Simulation summary

Task: estimate the r²SCAN result for K2C3O3N3H in Cmcm.
Answer: elastic shear modulus 15 GPa and Young's modulus E 39 GPa

Q: What does HSE06 give for CsMo2O8V in P-3m1, trigonal?
A: The theoretical band-gap energy is 2.74 eV.

Q: What does SOGGA11 give for Cd2HgSe4Zn in Cm, monoclinic?
A: The theoretical lowest direct band-gap energy E_dir is 1.140 eV.

Q: What does r²SCAN give for La2Ga2Al in C2/m?
A: The theoretical band-gap energy is 0.00 eV.